First-principles data

compound & symmetry & case & theory & remark & result & experiment \\
\hline
SnGe5Se5Te & P3m1, No. 156 & V(Te) (q = 0) defect, 48 atoms per supercell & HSE06 & - & computed widest gap in the density of states around EF 0.389 eV; computed highest occupied to lowest unoccupied eigenvalue gap 0.389 eV & - \\
Mn2TeO6 & Pbcm, No. 57 & - & r2SCAN+U & - & m*_DOS (electrons) 1.4 m0; effective density of states in the conduction band at room temperature 4.1e+19 cm^-3; energy separation to the next conduction band of the same spin 0.00 eV; separation between the spin-up and spin-down conduction band minima 1.24 eV; mh* 2.7 m0; DOS effective mass m*_DOS (holes) 2.9 m0 & - \\
BeCdTe2 & I-42d, No. 122 & temp. 300 K & r2SCAN+rVV10 & - & phonon thermal conductivity 6.6 W/m·K; lattice contribution to thermal conductivity in the isotopically pure limit 6.7 W/m·K; phonon thermal conductivity for a grain size of 100 nm 2.9 W/m·K; thermal diffusivity due to phonons 4.8 mm²/s; constant-volume heat capacity 1.36 MJ/(m³ K); Cv-weighted anharmonic phonon linewidth as % of frequency 0.82 & - \\
Ag (110) on an IrP3 (110) substrate, lattice match 2 & - & - & r2SCAN+rVV10 & this method failed a lab check: work of separation & work of separation per unit area 1.86 J/m2 & - \\
ZnCaOS & Pnma, No. 62 & - & r2SCAN & - & m*_DOS (electrons) 0.31 m0; effective density of states in the conduction band at room temperature 4.4e+18 cm^-3; energy difference between the first and second conduction bands 0.99 eV; mh* 0.67 m0; DOS effective mass m*_DOS (holes) 0.99 m0; Nv at room temperature 2.5e+19 cm^-3 & - \\
PbSiH2F8 & C2/m, No. 12 & - & r2SCAN+rVV10 & - & mean atomic volume 11.5 Å³/atom & - \\
Mg6ScLa5 & Cmmm, No. 65 & - & r2SCAN & - & electric field gradient Vzz at Sc 0.38 ×10²¹ V/m²; η of the EFG at Sc 0.31; magnitude of CQ(Sc) 2.02 MHz; highest NQR transition frequency for Sc 0.428 MHz & - \\
cubic Sn2K2O3 & - & temp. 300 K & r2SCAN & - & frequency below which phonons contribute 50% of κL in 100 nm grains 36 cm⁻¹; frequency below which phonons contribute 90% of κL in 100 nm grains 131 cm⁻¹ & - \\
Rh2Mg11 & I-43m, No. 217 & - & r2SCAN & - & electric field gradient Vzz at Rh 0.62 ×10²¹ V/m²; η of the EFG at Rh 0.00 & - \\
Sn6TeSe3S2 & C2/m, No. 12 & - & r2SCAN+rVV10 & - & modulus of rigidity (G) 21.0 GPa; Young's modulus 53.4 GPa; Poisson ratio 0.28; density 5.81 g/cm³; modulus of hydrostatic compression 37.6 GPa; universal anisotropy index A^U 2.4 & - \\
ordered Mg0.2Hg0.4Zn0.4S & Imm2, No. 44 & - & PBEsol & doubtful & average high-frequency dielectric constant 7.284; n_avg (long-wavelength limit, mean over directions) 2.699 & - \\
AlCu & P4/nmm, No. 129 & - & r2SCAN & - & formation energy -0.14 eV/atom & AlCu (C2/m): formation enthalpy = -9.8 kcal/mol, or -0.212 eV/atom (298 K) \\